Compound	Theory	Interfacial energy per unit area (γ_int) [J m-2]
Nb3In/6H-SiC(000-1)	r2SCAN meta-GGA	1.18
ZrZn2/3C-SiC(110)	r2SCAN meta-GGA	1.67
Ca2In on InP(001)	r2SCAN meta-GGA	-1.12
TiCu2Al/H-terminated diamond(111)	r2SCAN meta-GGA	0.84
Ir2Si/F-terminated diamond(001)	r2SCAN meta-GGA	-2.21
Pt2Si on Si(110), with segregated P	r2SCAN meta-GGA	0.38
Ir on CdS(0001)	r2SCAN meta-GGA	1.46
NiSb on CdSe(0001)	r2SCAN meta-GGA	0.74
Zr3Ir/GaN(0001)	r2SCAN meta-GGA	-0.94
LaRh3 on SiGe(110)	r2SCAN meta-GGA	-1.13
TaB2/SiGe(001)	r2SCAN meta-GGA	1.32
TaCo2Ga/4H-SiC(0001)	r2SCAN meta-GGA	2.59